| Crystal | Symmetry | Theory | Remark | Cell volume per atom [Å³ per atom] |
|---|---|---|---|---|
| TiZrHfSe₅S | #8 | rVV10 | - | 24.5 |
| calcium hafnium oxide | #161 | PBEsol | - | 12.9 |
| Ga₅Co₂Ti | #139 | r²SCAN | - | 13.6 |
| CsYIn2Br6 | R3 | HSE06 | - | 42.7 |
| H₄NiO₂F₂ | #12 | LDA+U | - | 7.6 |
| Sr3FeN3 | P21/c | r²SCAN | - | 18.1 |
| In2Sb7 | P-31m | r²SCAN | - | 32.1 |
| H₂Mn₂O₃ | #164 | rev-vdW-DF2 | not the ground state | 9.7 |